Calculated properties

According to the study of adsorption in BEEF-vdW (on RPBE's structures), the (0001) surface of BiAs (space group R3) has a spread of the adsorption energy of H2O over BEEF-vdW's ensemble of 0.15 eV.